Ga₇As₆N in No. 119 was studied in r2SCAN meta-GGA, where its unit cell volume (Z = 2) equals 581.6 Å³.
Within PET-OMAD-S (machine-learned potential), Ta8Ru in I4/mmm is found to have a unit cell volume (18 atoms) of 308.2 Å³ and a volume per atom of 17.12 Å³.
Within r2SCAN+rVV10, GaTaO4 in P21212 is found to have a unit cell volume (Z = 2) of 127.8 Å³.
Within DFT-LDA, GdMoC₂ in No. 62 is found to have a unit cell volume (Z = 4) of 201.6 Å³ and a volume per atom of 12.60 Å³.
Y₄RuCu₂Zn in No. 166 was studied in r2SCAN meta-GGA, where its unit cell volume (hexagonal axes, Z = 3) equals 502.1 Å³ and its volume per atom equals 20.92 Å³.
CaTaNO₂ in No. 123 was studied in r2SCAN meta-GGA, where its unit cell volume equals 64.07 Å³ and its number of formula units Z equals 1.
Fe₂Pt₃Ni₃ in No. 99 was studied in EAM (force field), where its unit cell volume equals 97.64 Å³ and its number of formula units Z equals 1.
Within GAM, 2H delafossite AuAlO₂ is found to have a unit cell volume (Z = 2) of 94.39 Å³.